## Ag3GeP7 (space group P21/m)
r2SCAN results
rms vibrational amplitude of silver along a single axis at T = 0 K: 0.044 Å
rms vibrational amplitude of germanium along a single axis at T = 0 K: 0.043 Å
rms vibrational amplitude of phosphorus along a single axis at T = 0 K: 0.048 Å